MoS<sub>8</sub>W<sub>2</sub>Zr (Pmm2) | GFN1-xTB (tight binding) (remark: doubtful: it relaxed to a cell whose proportions differ from the given one's by over 8%) | volume of the unit cell: 218.2 Å³ | number of atoms in the cell: 12
Al<sub>2</sub>CuHf<sub>2</sub>N<sub>5</sub> (R-3m) | r2SCAN | volume of the unit cell (hexagonal axes, Z = 3): 355.2 Å³
Mg<sub>2</sub>Pb<sub>5</sub>S<sub>5</sub>Se<sub>2</sub> (R3m) | PET-OMAD-S (machine-learned potential) | volume of the unit cell (hexagonal axes, 42 atoms): 1009 Å³ | volume per atom: 24.03 Å³
marcasite-type ruthenium ditelluride (Pnnm) | PET-OMat-S (machine-learned potential) | volume of the unit cell: 140.5 Å³ | number of formula units Z: 2
Rb2CaH4 (I4/mmm) | PBEsol | volume of the unit cell: 287.3 Å³ | number of atoms in the cell: 14
Cd<sub>3</sub>O<sub>14</sub>PbTa<sub>4</sub> (R-3m) | r2SCAN | volume of the unit cell (hexagonal axes, 66 atoms): 866.6 Å³
cubic double perovskite barium magnesium tungstate | SevenNet-l3i5 (machine-learned potential) | volume of the unit cell (40 atoms): 558.0 Å³
CaCd<sub>2</sub>Se<sub>4</sub>Zn (R3m) | WC | volume of the unit cell (hexagonal axes): 680.8 Å³ | number of formula units Z: 3
long-period superstructure epsilon-Cu<sub>3</sub>Sn | vdW-DF-cx | volume of the unit cell (80 atoms): 1120 Å³
elemental tin (Pmmn) | PET-OMat-S (machine-learned potential) | volume of the unit cell: 55.76 Å³ | number of atoms in the cell: 2
galena (lead monosulfide) (Fm-3m) | r2SCAN | volume of the unit cell: 211.3 Å³ | number of atoms in the cell: 8 | volume per atom: 26.41 Å³
Au<sub>3</sub>NbPd<sub>4</sub> (I4/mmm) | PET-OMat-S (machine-learned potential) | volume of the unit cell: 264.3 Å³ | number of formula units Z: 2